Simulation summary

We ran r²SCAN+U on MnOF [C2] and found that its E_above_hull is 31 meV atom⁻¹ and its calculated density is 4.60 g cm⁻³.
When Na10Be4Si4O17 [P-43m] is calculated with r²SCAN, the average Bader volume of Na is 8.5 Å³, the average Bader volume of Be is 1.3 Å³, the average Bader volume of Si is 2.8 Å³ and the average Bader volume of O is 16.5 Å³.
When Sr5Ti2N6 [C2/c] is calculated with HSE06, the theoretical smallest direct gap is 2.59 eV and the theoretical SOC-corrected band gap is 2.59 eV.
We ran SG4 on YBO2Se [Cmc21] and found that its CBM effective mass is 1.52 m₀.